Calculations on Rb3AgMg2Br9 (rubidium silver magnesium bromide) (space group P-3m1) with r²SCAN+rVV10 yield an energy above the ground-state hull of 57 meV per atom, a cohesion energy of 3.03 eV/atom, a total density of states (TDOS) at E_F of 0.18 per eV per atom, a γ_bare of 6.5 mJ/(mol K²) and a crystallographic density D_x of 4.15 g/cm^3.

With r²SCAN, we obtain for NbNiPd intermetallic (space group Cmcm) an energy above the ground-state hull of 15 meV per atom, a cohesion energy of 5.40 eV/atom, a total density of states (TDOS) at E_F of 0.55 per eV per atom, a γ_bare of 3.90 mJ/(mol K²) and a crystallographic density D_x of 10.09 g/cm^3.